{"compound": "Ca₂YMoO₆ (calcium yttrium molybdenum oxide)", "space_group": "#14", "method": "r²SCAN+U", "VB effective density of states at room temperature [cm⁻³]": 5.2e+19, "energy separation to the next valence band of the same spin [eV]": 0.17, "depth of the opposite-spin valence-band top below the VBM [eV]": 1.85}
{"compound": "Tl₂Tm₂PaS₆ (thallium thulium protactinium sulfide)", "space_group": "#12", "method": "r²SCAN+rVV10", "VB effective density of states at room temperature [cm⁻³]": 1e+21, "energy separation to the next valence band of the same spin [eV]": 1.63, "depth of the opposite-spin valence-band top below the VBM [eV]": 1.58}
{"compound": "Ba₃Sr₂Sb₃ (barium strontium antimonide)", "space_group": "#193", "method": "r²SCAN+rVV10", "VB effective density of states at room temperature [cm⁻³]": 1.1e+20, "energy separation to the next valence band of the same spin [eV]": 0.00}
{"compound": "CsAgNpSe₃ (cesium silver neptunium selenide)", "space_group": "#63", "method": "r²SCAN+rVV10", "VB effective density of states at room temperature [cm⁻³]": 5e+19, "energy separation to the next valence band of the same spin [eV]": 0.02, "depth of the opposite-spin valence-band top below the VBM [eV]": 0.16}